MgZrO3 (R-3c)
functional: v2-sregTM
calculated minimum direct band gap: 4.263 eV

ScGaAlN3 (Imm2)
functional: LMBJ
calculated minimum direct band gap: 3.070 eV

Na3AuO (Pm-3m)
functional: WC
calculated minimum direct band gap: 0.983 eV

ordered Cd0.25Hg0.75Te (Pmn21), (001)-plane biaxial strain: -0.75%
functional: DFT-HSE06
calculated minimum direct band gap: 0.331 eV

SrTeO4 (P2/c), (010) surface plane, 18.1 Å thin film
functional: TASK
calculated minimum direct band gap: 3.377 eV

ordered Cd0.5Zn0.5Te (Pmm2), (001)-plane biaxial strain: -1%
functional: GW (G0W0 from r²SCAN)
calculated minimum direct band gap: 1.900 eV

RbVCl6 (F-43m)
functional: HSE12
calculated minimum direct band gap: 2.471 eV

Ti2Sn3S4Se6 (P3m1), using the Hf2Sn3S4Se6 cell parameters
functional: SG4
remark: doubtful: the gap is so narrow that the bands may be crossed or inverted
calculated minimum direct band gap: 0.035 eV